Simulation summary

Calculations on amorphous Mg₇₀Zn₂₇Ag₃ with r2SCAN (remark: a learned potential made the glass) yield a harmonic vibrational heat capacity per unit mass at 500 K of 0.644 kJ/(kg K) and a harmonic vibrational heat capacity per unit mass at 600 K of 0.648 kJ/(kg K).
Calculations on amorphous Sb₄₀S₃₆Te₂₄ with r²SCAN+rVV10 (remark: a learned potential made the glass) yield a harmonic vibrational heat capacity per unit mass at 500 K of 0.269 kJ/(kg K) and a harmonic vibrational heat capacity per unit mass at 600 K of 0.271 kJ/(kg K).
With r²SCAN+rVV10, we obtain for amorphous Zn₀.₅₈In₀.₂₃Sn₀.₁₉O₁.₃₀₅ (remark: a learned potential made the glass) a harmonic vibrational heat capacity per unit mass at 100 K of 0.195 kJ/(kg K), a harmonic vibrational heat capacity per unit mass at 150 K of 0.280 kJ/(kg K), a harmonic vibrational heat capacity per unit mass at 200 K of 0.344 kJ/(kg K), a harmonic vibrational heat capacity per unit mass at 250 K of 0.390 kJ/(kg K), a harmonic vibrational heat capacity per unit mass at room temperature of 0.423 kJ/(kg K) and a harmonic vibrational heat capacity per unit mass at 400 K of 0.464 kJ/(kg K).
With r²SCAN+rVV10, we obtain for amorphous Se₅₁S₄₄As₅ (remark: a learned potential made the glass) a harmonic vibrational heat capacity per unit mass at 100 K of 0.270 kJ/(kg K), a harmonic vibrational heat capacity per unit mass at 150 K of 0.328 kJ/(kg K), a harmonic vibrational heat capacity per unit mass at 200 K of 0.362 kJ/(kg K), a harmonic vibrational heat capacity per unit mass at 250 K of 0.382 kJ/(kg K), a harmonic vibrational heat capacity per unit mass at room temperature of 0.394 kJ/(kg K) and a harmonic vibrational heat capacity per unit mass at 400 K of 0.408 kJ/(kg K).